DFT results

Y3Au2Cd3 [P-62m] was studied in DFT-r2SCAN, where its number of electrons in occupied 4d states per Y atom equals 2.3, its DOS-weighted average of E − EF over occupied Y 4d states equals -2.19 eV, its number of electrons in occupied 5d states per Au atom equals 9.6, its DOS-weighted average of E − EF over occupied Au 5d states equals -5.31 eV, its number of electrons in occupied 4d states per Cd atom equals 9.9 and its DOS-weighted average of E − EF over occupied Cd 4d states equals -8.98 eV.
C₂H₄N₆O [Pnn2] was studied in r2SCAN+rVV10, where its number of electrons in occupied 2p states per C atom equals 2.0, its occupied C 2p band centre relative to the VBM equals -6.40 eV, its number of electrons in occupied 1s states per H atom equals 0.5, its occupied H 1s band centre relative to the VBM equals -7.63 eV, its number of electrons in occupied 2p states per O atom equals 4.6 and its occupied O 2p band centre relative to the VBM equals -3.45 eV.